PdTe4 (010) (space group Pmna, orthorhombic) by RPBE => adsorption energy of atomic hydrogen at the GGA-RPBE level 0.50 eV, ΔE_H* − ΔE_OOH* from RPBE -3.86 eV